Calculated properties

Compound & Symmetry & Theory & Result \\
\hline
AuAlS2 & R-3m & DFT (PBEsol) & C13 55.53 GPa; C33 352.0 GPa; C44 12.45 GPa; Voigt-Reuss-Hill Poisson ratio ν_VRH 0.342 \\
ordered BeSe0.5Te0.5 & I-42d & DFT (PBEsol) & C13 46.71 GPa; C33 113.3 GPa; C44 58.04 GPa; Voigt-Reuss-Hill Poisson ratio ν_VRH 0.225; isotropic aggregate VP 5.216 km/s; polycrystalline shear wave velocity 3.109 km/s \\
TaPd2Au & R-3m & DFT (PBEsol) & C13 132.5 GPa; C33 327.4 GPa; C44 55.20 GPa; Voigt-Reuss-Hill Poisson ratio ν_VRH 0.367; isotropic aggregate VP 4.146 km/s; polycrystalline shear wave velocity 1.899 km/s \\
NaRhS2 & P-3m1 & DFT (PBEsol) & C13 41.42 GPa; C33 96.57 GPa; C44 28.19 GPa; Voigt-Reuss-Hill Poisson ratio ν_VRH 0.283; isotropic aggregate VP 5.232 km/s; polycrystalline shear wave velocity 2.877 km/s \\
YNiCuZn & R3m & DFT (PBEsol) & C13 56.54 GPa; C33 115.8 GPa; C44 31.51 GPa; Voigt-Reuss-Hill Poisson ratio ν_VRH 0.315; isotropic aggregate VP 4.577 km/s; polycrystalline shear wave velocity 2.378 km/s \\
Fe9Al2In & P-3m1 & DFT (PBEsol) & C13 92.99 GPa; C33 356.4 GPa; C44 52.41 GPa; largest on-site spin moment 2.380 μ_B; Voigt-Reuss-Hill Poisson ratio ν_VRH 0.354; isotropic aggregate VP 5.839 km/s \\